DFT results

r2SCAN+rVV10 predicts that Ba3In2Sb4 [C2/m] has a states at the Fermi level per eV per atom of its element (Ba 5d) of 0.051, a states at the Fermi level per eV per atom of its element (In 5s) of 0.082, a states at the Fermi level per eV per atom of its element (In 5p) of 0.061, a states at the Fermi level per eV per atom of its element (Sb 5s) of 0.008 and a states at the Fermi level per eV per atom of its element (Sb 5p) of 0.11.
r2SCAN predicts that ordered Ag3In0.8Al0.2 [P4/mmm] has a states at the Fermi level per eV per atom of its element (Ag 4d) of 0.043, a states at the Fermi level per eV per atom of its element (In 5s) of 0.10, a states at the Fermi level per eV per atom of its element (In 5p) of 0.51 and a states at the Fermi level per eV per atom of its element (Al 3p) of 0.54.
r2SCAN gives Sc8Sn [I4/mmm] a states at the Fermi level per eV per atom of its element (Sc 3d) of 1.19, a states at the Fermi level per eV per atom of its element (Sn 5s) of 0.015 and a states at the Fermi level per eV per atom of its element (Sn 5p) of 0.20.
r2SCAN gives Mg3Co2Ga3 [Pnma] a states at the Fermi level per eV per atom of its element (Co 3d) of 0.78, a states at the Fermi level per eV per atom of its element (Ga 4s) of 0.041 and a states at the Fermi level per eV per atom of its element (Ga 4p) of 0.32.
r2SCAN predicts that Sc2RhGe3 [Cm] has a states at the Fermi level per eV per atom of its element (Sc 3d) of 0.75, a states at the Fermi level per eV per atom of its element (Rh 4d) of 0.42, a states at the Fermi level per eV per atom of its element (Ge 4s) of 0.047 and a states at the Fermi level per eV per atom of its element (Ge 4p) of 0.27.
r2SCAN+U+rVV10 predicts that AgCu2Br6 [C2/c] has a states at the Fermi level per eV per atom of its element (Ag 4d) of 0.22, a states at the Fermi level per eV per atom of its element (Cu 3d) of 0.79 and a states at the Fermi level per eV per atom of its element (Br 4p) of 0.47.
r2SCAN predicts that Sc2CoNiAl [Imm2] has a states at the Fermi level per eV per atom of its element (Sc 3d) of 0.65, a states at the Fermi level per eV per atom of its element (Co 3d) of 0.71, a states at the Fermi level per eV per atom of its element (Ni 3d) of 0.36 and a states at the Fermi level per eV per atom of its element (Al 3p) of 0.54.
r2SCAN+rVV10 predicts that RhSbTe4 [P2/m] has a states at the Fermi level per eV per atom of its element (Rh 4d) of 0.41, a states at the Fermi level per eV per atom of its element (Sb 5s) of 0.15, a states at the Fermi level per eV per atom of its element (Sb 5p) of 0.14, a states at the Fermi level per eV per atom of its element (Te 5s) of 0.023 and a states at the Fermi level per eV per atom of its element (Te 5p) of 0.41.
r2SCAN predicts that La2Co2In2C [C2/m] has a states at the Fermi level per eV per atom of its element (La 5d) of 0.56, a states at the Fermi level per eV per atom of its element (La 4f) of 0.074, a states at the Fermi level per eV per atom of its element (Co 3d) of 0.81, a states at the Fermi level per eV per atom of its element (In 5s) of 0.032, a states at the Fermi level per eV per atom of its element (In 5p) of 0.50 and a states at the Fermi level per eV per atom of its element (C 2p) of 0.27.
r2SCAN gives Cr3Ni2N [P4132] a states at the Fermi level per eV per atom of its element (Cr 3d) of 0.64, a states at the Fermi level per eV per atom of its element (Ni 3d) of 0.80 and a states at the Fermi level per eV per atom of its element (N 2p) of 0.095.
r2SCAN predicts that Sc2ZrRh5B2 [P4/mbm] has a states at the Fermi level per eV per atom of its element (Sc 3d) of 0.14, a states at the Fermi level per eV per atom of its element (Zr 4d) of 0.19, a states at the Fermi level per eV per atom of its element (Rh 4d) of 0.20 and a states at the Fermi level per eV per atom of its element (B 2p) of 0.11.
r2SCAN predicts that Pt5GaAl2 [Pbam] has a states at the Fermi level per eV per atom of its element (Pt 5d) of 0.29, a states at the Fermi level per eV per atom of its element (Ga 4s) of 0.044, a states at the Fermi level per eV per atom of its element (Ga 4p) of 0.10 and a states at the Fermi level per eV per atom of its element (Al 3p) of 0.30.
r2SCAN+rVV10 predicts that NbTe5 [Cmcm] has a states at the Fermi level per eV per atom of its element (Nb 4d) of 0.82, a states at the Fermi level per eV per atom of its element (Te 5s) of 0.011 and a states at the Fermi level per eV per atom of its element (Te 5p) of 0.28.
r2SCAN gives Na4Zn2SnGe [Amm2] a states at the Fermi level per eV per atom of its element (Zn 3d) of 0.001, a states at the Fermi level per eV per atom of its element (Sn 5s) of 0.002, a states at the Fermi level per eV per atom of its element (Sn 5p) of 0.13, a states at the Fermi level per eV per atom of its element (Ge 4s) of 0.005 and a states at the Fermi level per eV per atom of its element (Ge 4p) of 0.12.
r2SCAN predicts that Rh2Pt9Cu [P4/mmm] has a states at the Fermi level per eV per atom of its element (Rh 4d) of 1.81, a states at the Fermi level per eV per atom of its element (Pt 5d) of 1.24 and a states at the Fermi level per eV per atom of its element (Cu 3d) of 0.33.
r2SCAN gives CoSn2 [C2/m] a states at the Fermi level per eV per atom of its element (Co 3d) of 1.07, a states at the Fermi level per eV per atom of its element (Sn 5s) of 0.058 and a states at the Fermi level per eV per atom of its element (Sn 5p) of 0.27.
r2SCAN gives Pd2Au5Ga [Pbam] a states at the Fermi level per eV per atom of its element (Pd 4d) of 0.24, a states at the Fermi level per eV per atom of its element (Au 5d) of 0.072, a states at the Fermi level per eV per atom of its element (Ga 4s) of 0.12 and a states at the Fermi level per eV per atom of its element (Ga 4p) of 0.32.
r2SCAN gives Ca2Pt4InAl3 [P-4m2] a states at the Fermi level per eV per atom of its element (Ca 3d) of 0.29, a states at the Fermi level per eV per atom of its element (Pt 5d) of 0.28, a states at the Fermi level per eV per atom of its element (In 5s) of 0.051, a states at the Fermi level per eV per atom of its element (In 5p) of 0.48 and a states at the Fermi level per eV per atom of its element (Al 3p) of 0.39.
r2SCAN predicts that TiV2Ga [Ama2] has a states at the Fermi level per eV per atom of its element (Ti 3d) of 1.14, a states at the Fermi level per eV per atom of its element (V 3d) of 0.77, a states at the Fermi level per eV per atom of its element (Ga 4s) of 0.017 and a states at the Fermi level per eV per atom of its element (Ga 4p) of 0.22.
r2SCAN gives ordered Hf0.5Ti0.5Mn [P4/mmm] a states at the Fermi level per eV per atom of its element (Hf 5d) of 0.79, a states at the Fermi level per eV per atom of its element (Ti 3d) of 1.23 and a states at the Fermi level per eV per atom of its element (Mn 3d) of 1.11.
r2SCAN predicts that Sc4NiRh [C2/c] has a states at the Fermi level per eV per atom of its element (Sc 3d) of 0.99, a states at the Fermi level per eV per atom of its element (Ni 3d) of 0.35 and a states at the Fermi level per eV per atom of its element (Rh 4d) of 0.22.
r2SCAN predicts that ScZr3 [Imm2] has a states at the Fermi level per eV per atom of its element (Sc 3d) of 0.62 and a states at the Fermi level per eV per atom of its element (Zr 4d) of 0.70.
r2SCAN predicts that Ti2VC3 [Immm] has a states at the Fermi level per eV per atom of its element (Ti 3d) of 0.30, a states at the Fermi level per eV per atom of its element (V 3d) of 0.90 and a states at the Fermi level per eV per atom of its element (C 2p) of 0.15.
r2SCAN predicts that Sc4Ir2In5 [P2/m] has a states at the Fermi level per eV per atom of its element (Sc 3d) of 0.65, a states at the Fermi level per eV per atom of its element (Ir 5d) of 0.24, a states at the Fermi level per eV per atom of its element (In 5s) of 0.045 and a states at the Fermi level per eV per atom of its element (In 5p) of 0.41.